Simulation summary

WNiIr in Imm2, orthorhombic by DFT (r2SCAN) → average atomic basin volume of tungsten from Bader analysis 13.1 Å3, average atomic basin volume of nickel from Bader analysis 10.8 Å3, average atomic basin volume of iridium from Bader analysis 16.6 Å3